With r2SCAN+rVV10, we obtain for Al2GeTe (P-3m1) a total magnetic moment of 0.00 μB per formula unit. With r2SCAN+rVV10, we obtain for cesium hexabromoniobate(V) (F-43m) a total spin moment per formula unit of 0.00 μB.